Simulation summary

RbPt2S3 in R-3m by HSE06 -> average volume per atom 25 Å3/atom